Sr3SnTe4 (Pm-3m) | PBEsol (remark: doubtful: the cell and its end members may not have kept one structure) | ΔH_mix relative to SnTe (Fm-3m) and SrTe (Fm-3m) 31.29 meV per atom